DFT results

With GGA-PBEsol, we obtain for a (010)-oriented surface of trivanadium tetrasulfide (space group C2/m) (7.9 Å film) (remark: not the ground state) a density of states within about 0.2 eV of the Fermi level of 0.785 states/eV per atom, a spin polarisation near the Fermi level of 36.13 % and a largest spin moment on one atom of 1.530 μB.
With optB88-vdW, we obtain for a (100)-oriented surface of Ba3Sr2Ca (space group Cmmm) (16.6 Å film) (remark: doubtful) a density of states within about 0.2 eV of the Fermi level of 1.361 states/eV per atom.
Calculations on a (11-20)-oriented surface of LaHg2 (space group P6/mmm) (5.0 Å film) with rev-vdW-DF2 yield a density of states within about 0.2 eV of the Fermi level of 1.337 states/eV per atom.
Calculations on MoW3 (space group Immm) (+2% biaxial strain in the (010) plane, other dimensions held) with r2SCAN+SOC yield a density of states within about 0.2 eV of the Fermi level of 0.423 states/eV per atom, a mean Fermi velocity of 6.979 10⁵ m/s, an energy relative to the unstrained cell of 26.83 meV/atom and a mean in-plane stress, positive in tension of 12.86 GPa.
Calculations on MgZrCo2 (space group Fm-3m) (+1.5% biaxial strain in the (110) plane) with optB88-vdW yield a density of states within about 0.2 eV of the Fermi level of 0.450 states/eV per atom and a mean Fermi velocity of 3.243 10⁵ m/s.
Calculations on Mg4Ce2PtCu (space group Amm2) (+1.12% shear strain between [100] and [010]) with mBEEF yield a density of states within about 0.2 eV of the Fermi level of 0.765 states/eV per atom, a spin polarisation near the Fermi level of 38.67 % and a largest spin moment on one atom of 1.053 μB.
Calculations on FeIn4 (space group Im-3m) with TPSS (remark: doubtful) yield a density of states within about 0.2 eV of the Fermi level of 0.353 states/eV per atom.
With DFT-LDA, we obtain for Sc2AgGa3 (space group P3m1) a density of states within about 0.2 eV of the Fermi level of 0.290 states/eV per atom.
With GGA-PBEsol, we obtain for HfNiAl (space group P-62m) a density of states within about 0.2 eV of the Fermi level of 0.423 states/eV per atom.
Calculations on V5Ru (space group Cmmm) (+1.5% biaxial strain in the (100) plane, other dimensions held) with GGA-PBEsol yield a density of states within about 0.2 eV of the Fermi level of 1.013 states/eV per atom, an energy relative to the unstrained cell of 8.887 meV/atom and a mean in-plane stress, positive in tension of 6.957 GPa.
With HISS, we obtain for CoCu2 (space group P-62m) (on the lattice of CoAl2) a density of states within about 0.2 eV of the Fermi level of 0.302 states/eV per atom, a spin polarisation near the Fermi level of -21.54 % and a largest spin moment on one atom of 1.960 μB.
With GGA-PBEsol, we obtain for TiRhCuGa (space group F-43m) (+2.4% biaxial strain in the (111) plane, other dimensions held) a density of states within about 0.2 eV of the Fermi level of 0.827 states/eV per atom, a mean Fermi velocity of 2.763 10⁵ m/s, an energy relative to the unstrained cell of 19.10 meV/atom and a mean in-plane stress, positive in tension of 8.762 GPa.
With DFT-LDA, we obtain for NpOs2Si2 (space group I4/mmm) a density of states within about 0.2 eV of the Fermi level of 2.294 states/eV per atom, a spin polarisation near the Fermi level of 74.40 % and a largest spin moment on one atom of 3.235 μB.
Calculations on delta-Pd2Al3 with optB88-vdW yield a density of states within about 0.2 eV of the Fermi level of 0.241 states/eV per atom.
Calculations on Ag5Au3 (space group P4/mmm) with r²SCAN yield a density of states within about 0.2 eV of the Fermi level of 0.244 states/eV per atom.
Calculations on germanium selenide (space group I4/mmm) (at 2 GPa) with r2SCAN+rVV10 yield a density of states within about 0.2 eV of the Fermi level of 0.148 states/eV per atom and a mean Fermi velocity of 6.362 10⁵ m/s.